Calculated properties

We ran r2SCAN meta-GGA on Y3CBi (space group Cmmm) and found that its centroid of the occupied Bi 6p PDOS (EF = 0) is -3.22 eV.

When Er3CrS6 (space group Pnnm) (at 300 K) is calculated with r2SCAN meta-GGA, the κL along a is 1.3 W/mK, the κL along b is 1.7 W/mK and the lattice part of the thermal conductivity along c is 4.9 W/mK.

We ran SevenNet-l3i5 (machine-learned potential) on Y₃Sc₂In₂N₇ (yttrium scandium indium nitride) (space group I4/mmm, tetragonal) and found that its lowest Γ-point phonon frequency excluding acoustic modes (imaginary reported as negative) is 71.58 cm-1.

When CsFeO2 (space group Pbca) is calculated with r2SCAN+U, the E above hull is 0.0 meV per atom and the mass density is 4.95 g/cm³.

When ZnS (space group P42/mnm) is calculated with HSE06 hybrid DFT, the calculated smallest direct gap is 3.52 eV. When ZnS (zincblende, F-43m) is measured, the band gap is 3.7 eV (300 K).

When the intermetallic ErScNi (2 1 0) surface (space group Pnma, orthorhombic) (NM calculation) is calculated with r2SCAN meta-GGA, the surface energy per unit area is 1.29 J/m2.

We ran r2SCAN meta-GGA on the (0 1 1) face of SrAg₂InGe (strontium silver indium germanide) (space group Imm2, orthorhombic) (top layer Ag, then Ag and Ge and, on the other side, top layer Sr, then In) and found that its average surface formation energy is 0.86 J/m2 and its isotropic part of the mean tensile surface stress is -0.3 N/m.

We ran r2SCAN+rVV10 on Sn₅Te₄ (tin telluride) (space group R-3m, rhombohedral) and found that its mass density is 5.90 g/cm³, its signed distance to the hull of all other phases (positive above) is 85 meV per atom, its cohesive energy (E_coh) is 3.21 eV atom⁻¹ and its total DOS at the Fermi energy is 0.04 per eV per atom.

When Tl₂CaPbI₆ (thallium calcium lead iodide) (space group R3, rhombohedral) is calculated with r2SCAN+rVV10, the minimum calcium–iodine bond distance d_min is 3.10 Å, the minimum lead–iodine bond distance d_min is 3.19 Å and the minimum thallium–iodine bond distance d_min is 3.46 Å.

We ran r2SCAN+rVV10 on SnCl4·8H2O (space group C2/c) and found that its E above hull is 0.0 meV per atom, its cohesive energy (E_coh) is 3.50 eV atom⁻¹, its mass density is 2.10 g/cm³ and its formation enthalpy with spin-orbit coupling is -1.124 eV atom⁻¹.

When intermetallic Ni₃Ga₂Al₂ (space group R-3m, rhombohedral) is calculated with r2SCAN meta-GGA, the 3d-projected electron count per Ni site in the occupied bands is 8.9, the centroid of the occupied Ni 3d PDOS (EF = 0) is -2.56 eV, the 4s-projected electron count per Ga site in the occupied bands is 1.0, the centroid of the occupied Ga 4s PDOS (EF = 0) is -7.44 eV, the 4p-projected electron count per Ga site in the occupied bands is 2.3 and the centroid of the occupied Ga 4p PDOS (EF = 0) is -4.26 eV.

When N on O's site in Si2ON2 (space group Cmc21) is calculated with r2SCAN with HSE06 band edges, the emission bandwidth at 300 K for electron capture by a center of charge 0 is 0.76 eV.

When 1L WSSe (S side down)/TaS₂ is calculated with r2SCAN+rVV10 with HSE06 band edges (remark: this method failed a lab check: a barrier's change between two contacts, against spectra), the Schottky barrier to the conduction band is 1.79 eV and the Schottky barrier to the valence band is 0.14 eV.

When N vacancy in In3AlN4 (space group Cm) (site 2a at 0.43 0 0.1) is calculated with r2SCAN with HSE06 band edges (remark: further charges may be stable), the trap level Et − Ev (1+/0) is 1.40 eV and the donor ionization energy (1+/0) is 0.01 eV.

We ran r2SCAN meta-GGA on BeLi₂SiSe₄ (space group I-4, tetragonal) and found that its E above hull is 0.0 meV per atom, its cohesive energy (E_coh) is 3.72 eV atom⁻¹ and its mass density is 3.62 g/cm³.

We ran r2SCAN meta-GGA on the Ti₆CO₃N₂ (2 0 -1) surface (space group C2/m, monoclinic) (top layer a half layer of O, then 3 Ti) and found that its mean of the two principal surface stresses (tension positive) is 1.2 N/m.

We ran r2SCAN meta-GGA on Cs₃NaTl₂F₉ (cesium sodium thallium fluoride) (space group P-3m1, trigonal) and found that its ΔHf is -2.55 eV atom⁻¹.

When Ca₂Pt₃CuGe₄ (calcium platinum copper germanide) (space group P-4m2, tetragonal) is calculated with r2SCAN meta-GGA, the hyperbolic bandwidth is 0.00 eV and the average interband ε₂ between 800 and 2500 nm is 38.

We ran r2SCAN meta-GGA on intermetallic ZrTa₄Mn₅ (space group P4/mmm, tetragonal) and found that its 4d-projected electron count per Zr site in the occupied bands is 3.2, its centroid of the occupied Zr 4d PDOS (EF = 0) is -1.99 eV, its 5d-projected electron count per Ta site in the occupied bands is 4.0, its centroid of the occupied Ta 5d PDOS (EF = 0) is -2.56 eV, its 3d-projected electron count per Mn site in the occupied bands is 6.0 and its centroid of the occupied Mn 3d PDOS (EF = 0) is -1.53 eV.

When the Mn₃TeO₆ (21-31) surface (space group R-3, rhombohedral) is calculated with r2SCAN meta-GGA, the surface energy per unit area is 0.62 J/m2.

We ran r2SCAN meta-GGA on Na₂EuF₆ (sodium europium fluoride) (space group Amm2, orthorhombic) and found that its ΔHf is -3.08 eV atom⁻¹.

When SrLaInO4 (space group Pca21) is calculated with r2SCAN meta-GGA, the a-axis lattice thermal conductivity at 300 K (r2SCAN, phonon BTE) is 3.53 W/mK, the b-axis κl at T = 300 K obtained by solving the BTE with the r²SCAN functional is 2.70 W/mK, the c-axis lattice thermal conductivity at 300 K from the Boltzmann transport equation with r2SCAN is 3.31 W/mK, the mean free path above which phonons carry half of the heat at 300 K (Boltzmann transport, r²SCAN) is 45.3 nm, the Tr(κL)/3 of the isotopically pure material at 300 K (BTE, r2SCAN functional) is 3.19 W/mK and the four-phonon scattering rate of heat-carrying phonons normalized to their total rate at 300 K (Boltzmann equation, r2SCAN functional) is 4.7 %.

When Ga₄ZnAs₄S (space group R3m, rhombohedral) is calculated with r2SCAN meta-GGA, the shear modulus is 45.1 GPa, the E-modulus is 112 GPa, the Poisson's ratio is 0.24, the mass density is 5.06 g/cm³, the bulk modulus under hydrostatic loading is 72.6 GPa and the universal elastic anisotropy index is 0.50.

When intermetallic ZnAl₅ (space group Cm, monoclinic) is calculated with r2SCAN meta-GGA, the lightness (L*) is 97, the CIE 1976 a* coordinate is 0.00, the CIELAB b* is 0.00 and the metric chroma C*ab is 0.00.